{"compound": "Rb3 Sb1 Te4", "space_group": "I-43m, #217", "method": "r²SCAN+rVV10", "cell volume V (Z = 2) [Å³]": 660.0}
{"compound": "Ac1 Cl6 Cs3", "space_group": "P2_1/c, #14", "method": "PBE", "unit cell volume [Å³]": 868.4, "number of formula units Z": 2}
{"compound": "Ir1 La1 P1", "space_group": "I4_1md, #109", "method": "PBE", "volume of the unit cell [Å³]": 249.4, "number of atoms in the cell": 12}
{"compound": "Al2 Ba2 Se5", "space_group": "P-3m1, #164", "method": "rVV10", "unit-cell volume [Å³]": 281.9, "number of atoms in the cell": 9}
{"compound": "Au1 Ni1 Sn4", "space_group": "P4/mmm, #123", "method": "PBEsol", "conventional cell volume [Å³]": 134.0, "number of formula units Z": 1}
{"compound": "Mg4Cd2Te3S3", "space_group": "P1", "method": "PBEsol", "cell volume [Å³]": 335.9, "number of atoms in the cell": 12}
{"compound": "Pd3 Si2", "space_group": "Cmcm, #63", "method": "r²SCAN", "unit cell volume [Å³]": 293.0, "number of formula units Z": 4}
{"compound": "Zr2GaS4", "space_group": "P2/m", "method": "r²SCAN", "cell volume V [Å³]": 169.0, "number of formula units Z": 1}
{"compound": "Ag2 Ba1 S2", "space_group": "I4_1/amd, #141", "method": "PBEsol", "volume of the unit cell [Å³]": 511.9, "number of atoms in the cell": 20}
{"compound": "Be5 F2 O4", "space_group": "Amm2, #38", "method": "r²SCAN", "unit-cell volume (22 atoms) [Å³]": 172.5, "volume per atom [Å³]": 7.840}
{"compound": "Ge1 O4 Ru1", "space_group": "Cmmm, #65", "method": "PBEsol", "unit cell volume (12 atoms) [Å³]": 120.1}
{"compound": "Al3 Ni4 Ti1", "space_group": "Im-3m, #229", "method": "PBEsol", "cell volume (Z = 2) [Å³]": 193.6, "volume per atom [Å³]": 12.10}